Simulation summary

Y3Ag2Al9 in Immm
functional: r2SCAN
convex hull distance ΔE_hull: 14 meV atom⁻¹
cohesive energy: 4.02 eV per atom
electronic DOS g(E_F): 0.28 per eV per atom
Sommerfeld constant without mass enhancement: 9.2 mJ/(mol K²)
calculated density: 4.46 g/cm³